Q: What does r2SCAN+rVV10 give for O1-nickel dioxide?
A: The unit cell volume (Z = 1) is 28.83 Å³.

Task: estimate the r2SCAN+U+rVV10 result for VBrF2 [I41/amd].
Answer: unit cell volume 639.4 Å³ and number of formula units Z 8

Task: estimate the DFT-HSE06 result for IrCu5 [R32].
Answer: conventional cell volume (hexagonal axes, Z = 3) 223.5 Å³

Task: estimate the DFT-r2SCAN result for In4Ni2Sc3 [P-6].
Answer: unit cell volume 172.7 Å³ and number of atoms in the cell 9

Task: estimate the PET-MAD-S 1.6 (machine-learned potential) result for Sn6Se2TeS3 [C2] (remark: doubtful: the cells may differ in a second way, such as a distortion that only some of them made, so their differences needn't come from the stated change).
Answer: unit cell volume 662.8 Å³ and number of atoms in the cell 24

Task: estimate the DFT (LDA) result for CsGeSbI6 [P312] (remark: doubtful: it relaxed to a cell whose proportions differ from the given one's by over 8%).
Answer: conventional cell volume 398.3 Å³ and number of atoms in the cell 9

Q: What does vdW-DF3-opt2 give for Cu12Sb4S13 [I-43m]?
A: The unit cell volume (58 atoms) is 1093 Å³.

Q: What does DFT-r2SCAN give for PdRhLa4 [P4/mcc]?
A: The volume of the conventional unit cell (Z = 2) is 345.8 Å³ and the volume per atom is 28.81 Å³.

Q: What does SOGGA give for Ag2Ce2O2TeS [Imma]?
A: The unit cell volume (32 atoms) is 591.3 Å³.

Q: What does DFT-r2SCAN give for In2GeS5 [P1]?
A: The unit-cell volume is 226.6 Å³, the number of formula units Z is 1 and the volume per atom is 28.32 Å³.

Q: What does B3LYP give for Zn2GeO4 [R-3]?
A: The volume of the unit cell (hexagonal axes) is 1731 Å³ and the number of atoms in the cell is 126.

Q: What does r2SCAN+D3(BJ) give for SbAlI6 [C2/m]?
A: The unit cell volume is 1377 Å³, the number of atoms in the cell is 32 and the volume per atom is 43.02 Å³.